Calculated properties

hexagonal EuCuP (space group P6₃/mmc, #194) by r²SCAN (remark: without LO-TO splitting) → ω_max(Γ) 294 cm^-1
Co₂Si(001) (Pnma) on a C(110) (Fd-3m) substrate, fit 3 by r²SCAN+rVV10 with HSE06 band edges (remark: this method failed a lab check: a barrier's change between two metals on one substrate) → Schottky barrier Φn 4.29 eV, Schottky barrier Φp 1.02 eV
monoclinic NaMnTiS₄ (space group P2/m, #10) by r²SCAN → shortest Ti–S distance 2.40 angstrom, shortest Mn–S distance 2.44 angstrom, shortest Na–S distance 2.88 angstrom
rhombohedral TlSbTeSe (space group R3m, #160), 121Sb Mössbauer parameters by r²SCAN+rVV10 → isomer shift at Sb nuclei (InSb standard) -7.19 mm/s, Sb quadrupole coupling constant 0.44 mm/s, principal EFG component Vzz at the Sb site -1.01 ×10²¹ V/m², Sb-site field-gradient asymmetry parameter 0.00
rhombohedral Ba₇Sn(BO₃)₆ (space group R-3, #148), temp. 300 K by r²SCAN → lattice contribution to the thermal conductivity along a within one grain of size 100 nm 0.99 W/(m·K), grain-interior phonon thermal conductivity parallel to b at 100 nm grain size 0.99 W/(m·K), κL along c in a single 100 nm grain 1.1 W/(m·K)
RbCr4O8 (space group I4/m) by r²SCAN+U → average Rb Bader charge 0.88 e, average Cr Bader charge 2.02 e, average O Bader charge -1.12 e
Tl2NiCl5 (space group P4/mmm) by r²SCAN+U+rVV10 → formation enthalpy -0.9 eV/atom
monoclinic Mo₂VReS₈ (space group Cm, #8), point defect Sb_{S} (site 6 of 8), on 1 of 16 sublattice sites by vdW-DF-cx (remark: doubtful: it includes the strain energy of another functional's geometry) → substitution energy 0.9 eV
monoclinic BaAgBSe₃ (space group C2/m, #12), at a pressure of 6 GPa by HSE → calculated smallest valence-to-conduction band gap at the same k-point 1.596 eV
orthorhombic ordered Ba₁.₅Sr₁.₅Zn₂ (space group Amm2, #38) by r²SCAN → logarithmic volume derivative of the magnetic moment -0.27, bulk modulus 18.6 GPa
Ni₃P(100) (I-4) on a Li₃TaO₄(001) (C2/c) substrate by r²SCAN+rVV10 with HSE06 band edges (remark: this method failed a lab check: a barrier's change between two metals on one substrate) → Schottky barrier Φn 2.38 eV, Schottky barrier Φp 3.78 eV
monoclinic C₃H₄BrCdN₃S (space group P2₁/c, #14) by r²SCAN+rVV10 → crystal density 2.89 g/cm³
orthorhombic BaAg₂SiO₄ (space group I222, #23) by r²SCAN → elastic stiffness C44 34.4 GPa, elastic stiffness C55 34.2 GPa, elastic stiffness C66 17.3 GPa
alpha-calcium borohydride (space group Fddd, #70) by HSE → calculated lowest direct bandgap 6.29 eV, bandgap calculated with spin–orbit coupling (SOC) 6.29 eV
amorphous Ge25Se55Te20 by r²SCAN+rVV10 (remark: a learned potential made the glass) → specific heat capacity in the harmonic approximation at 100 K 0.201 J/(g K), specific heat capacity in the harmonic approximation at 150 K 0.238 J/(g K), specific heat capacity in the harmonic approximation at 200 K 0.256 J/(g K), specific heat capacity in the harmonic approximation at 250 K 0.266 J/(g K), specific heat capacity in the harmonic approximation at 300 K 0.272 J/(g K), specific heat capacity in the harmonic approximation at 400 K 0.278 J/(g K)
orthorhombic PtCu (space group Pmc2₁, #26), point defect Au_{Pt} (next to 9 Cu and 3 Pt), on 1 of 12 sublattice sites by PET-OMAD-S (machine-learned potential) → substitution energy 0.2 eV